DFT results

We ran r2SCAN on CaCl<sub>2</sub> (Pa-3, no. 205) and found that its computed minimum vertical gap between the valence and conduction bands is 6.17 eV. Measurements on CaCl2 (Pnnm) find a band gap of 10.5 eV (single crystal, XPS and quantum yield).
When Ir<sub>2</sub>Os<sub>2</sub>Li (P6<sub>3</sub>/mmc, no. 194) is calculated with r2SCAN, the calculated density is 18.38 g/cm³, the decomposition energy (negative if stable) is 75 meV per atom, the energy of cohesion is 6.47 eV per atom and the DOS at the Fermi level is 0.54 per eV per atom.
When the platinum Σ5(310) tilt boundary with bismuth as a segregated impurity is calculated with PBE, the excess energy per unit grain boundary area is -0.297 J m⁻², the grain boundary segregation energy is -1.86 eV per solute and the segregation energy of the least strongly bound solute atom is -1.86 eV.
When LaAuO<sub>6</sub>Se (P-1, no. 2) is calculated with r2SCAN+rVV10, the cell volume per atom is 15.2 Å3/atom.
We ran a learned potential, harmonic, on a structure that the potential relaxed and DFT didn't on Na8SnSi6O18 (R-3c) (element: Na) and found that its minimum optical mode frequency at Γ from a machine-learning force field (MLFF, imaginary modes negative) is -101 cm⁻¹, its highest Γ-point phonon frequency without LO-TO splitting (machine-learning potential) is 1152 cm⁻¹, its lowest phonon frequency at cell-doubling wavevectors from a machine-learning potential (negative if imaginary) is -75 cm⁻¹, its wavenumber of the largest imaginary mode from a machine-learned force field (written as negative, 0 if absent) is -101 cm⁻¹ and its highest phonon wavenumber calculated with a machine-learning force field is 1211 cm⁻¹.
We ran PBEsol on PaIO<sub>6</sub> (R-3, no. 148) and found that its frequency of the most intense Raman mode above 50 cm⁻¹ is 815 cm⁻¹, its dS/dΩ of the strongest Raman line with ω > 50 cm⁻¹ is 1476.3 10⁻⁹ per cm and steradian, its total Raman efficiency S<sub>tot</sub> for shifts above 50 cm⁻¹ without LO lines is 3022.0 10⁻⁹ per cm and steradian, its area fraction of the most intense Raman band among all bands above 50 cm⁻¹ (excluding longitudinal modes) is 49 % and its ω<sub>max</sub>(Γ) without LO-TO splitting is 815 cm⁻¹.
When TaOF<sub>3</sub> (I-43m, no. 217) is calculated with r2SCAN+D4, the cell volume per atom is 13.7 Å3/atom.
We ran r2SCAN on RhPtCd2H2 (P4/mmm) and found that its net spin moment is 0.00 μB per atom.